{"compound": "LaRuSb3", "space_group": "Pbcm", "method": "r2SCAN+rVV10", "field gradient Vzz (La) [×10²¹ V/m²]": -4.01, "field gradient's asymmetry (La)": 0.98, "quadrupole coupling size (La) [MHz]": 20.0, "highest NQR line (La) [MHz]": 3.85, "field gradient Vzz (Ru) [×10²¹ V/m²]": 2.08, "field gradient's asymmetry (Ru)": 0.64}
{"compound": "zircon-type HfO4Si", "system": "interstitial aluminum atom", "method": "r2SCAN with HSE06 band edges", "unpaired electrons (charge +3)": 0.00, "unpaired electrons (charge +1)": 0.00, "unpaired electrons (charge 0)": 1, "unpaired electrons (charge -1)": 0.00, "unpaired electrons (charge -2)": 1, "unpaired electrons (charge -3)": 0.00}
{"compound": "Cl3OTi", "space_group": "P2_1", "method": "r2SCAN+rVV10 shifted to the HSE06 gap", "refractive index at 589 nm (nearly perpendicular to the bc plane)": 1.86, "refractive index at 589 nm (along b)": 2.02, "refractive index at 589 nm (at 3° from c)": 2.06}
{"compound": "NbSe2", "space_group": "P63/mmc", "method": "r2SCAN+rVV10", "net magnetic moment [μB per atom]": 0.00}